Calculated properties

| formula | space group | system | theory | remark | result | measured |
|---|---|---|---|---|---|---|
| HfNb3Ru2 | #123 | - | PBEsol+DMFT | - | electronic specific-heat coefficient γ 17.052 mJ/(mol K²) | - |
| AgAl3 | #166 | - | DFT-r2SCAN | - | hull distance 16 meV/atom; cohesive energy E_c 3.42 eV atom⁻¹; density of states at the Fermi level 0.32 per eV per atom; bare electronic specific heat coefficient γ 3.04 mJ/(mol K²); crystal density 4.81 g cm⁻³ | - |
| VCu3 | Fm-3m | - | PBEsol+DMFT | - | electronic specific-heat coefficient γ 11.036 mJ/(mol K²) | - |
| Sr2Ag3AuAl4 | #115 | - | DFT-r2SCAN | - | hull distance 56 meV/atom; cohesive energy E_c 3.35 eV atom⁻¹; density of states at the Fermi level 0.44 per eV per atom; bare electronic specific heat coefficient γ 10.3 mJ/(mol K²); crystal density 6.11 g cm⁻³; formation energy per atom including spin-orbit coupling -0.362 eV atom⁻¹ | - |
| LaCuSiN | P4/nmm | - | DFT-r2SCAN | - | hull distance 1 meV/atom; cohesive energy E_c 5.35 eV atom⁻¹; density of states at the Fermi level 0.23 per eV per atom; bare electronic specific heat coefficient γ 2.12 mJ/(mol K²); crystal density 6.43 g cm⁻³ | - |
| Co2SnGe2 | #164 | - | PBEsol+DMFT | - | electronic specific-heat coefficient γ 12.255 mJ/(mol K²) | - |
| FeB2 | Pmmn | - | PBEsol+DMFT | - | electronic specific-heat coefficient γ 2.421 mJ/(mol K²) | - |
| gamma TiAl | - | sheared by +2.4% between the [001] and [110] axes | PBEsol+DMFT | - | electronic specific-heat coefficient γ 5.800 mJ/(mol K²) | - |
| Mg2Hf2Rh3 | #166 | - | DFT-r2SCAN | - | hull distance 60 meV/atom; cohesive energy E_c 5.37 eV atom⁻¹; density of states at the Fermi level 0.52 per eV per atom; bare electronic specific heat coefficient γ 8.61 mJ/(mol K²); crystal density 9.36 g cm⁻³; formation energy per atom including spin-orbit coupling -0.729 eV atom⁻¹ | - |
| Hf4RhGa | I422 | - | DFT-r2SCAN | - | hull distance 39 meV/atom; cohesive energy E_c 6.14 eV atom⁻¹; density of states at the Fermi level 0.56 per eV per atom; bare electronic specific heat coefficient γ 7.92 mJ/(mol K²); crystal density 12.75 g cm⁻³; formation energy per atom including spin-orbit coupling -0.517 eV atom⁻¹ | - |
| amorphous tin zinc gallium oxide (Zn/(Sn+Zn+Ga) = 0.34, Ga/(Sn+Zn+Ga) = 0.28) | - | - | r²SCAN+rVV10 | a learned potential made the glass | vibrational entropy at 300 K 2.48 k_B per atom; zero-point vibrational energy 66.2 meV/atom | - |
| TaNi2Al | #123 | - | PBEsol+DMFT | - | electronic specific-heat coefficient γ 6.864 mJ/(mol K²) | TaNi2Al (Heusler, Fm-3m): Sommerfeld coefficient = 10.008 mJ/(mol K²) |
| BaPd12B6 | #166 | - | DFT-r2SCAN | - | hull distance 64 meV/atom; cohesive energy E_c 4.94 eV atom⁻¹; density of states at the Fermi level 0.34 per eV per atom; bare electronic specific heat coefficient γ 15.2 mJ/(mol K²); crystal density 9.33 g cm⁻³ | - |
| amorphous Si58N29C8H5 at 2.353 g/cm³ | - | - | r²SCAN+rVV10 | a learned potential made the glass | vibrational entropy at 300 K 1.60 k_B per atom; zero-point vibrational energy 96.3 meV/atom | - |
| TiRhCoTl | #119 | lattice parameters set to TiRhCoCd values | PBEsol+DMFT | - | electronic specific-heat coefficient γ 22.100 mJ/(mol K²) | - |
| AgZnFeF6 | #163 | - | r²SCAN+U | - | isochoric molar heat capacity at 50 K 51.3 J/(mol K); isochoric molar heat capacity at 100 K 104.4 J/(mol K); isochoric molar heat capacity at 200 K 168.3 J/(mol K); isochoric molar heat capacity at 298 K 194.4 J/(mol K); isochoric molar heat capacity at 600 K 216.0 J/(mol K); isochoric molar heat capacity at 1000 K 221.4 J/(mol K) | - |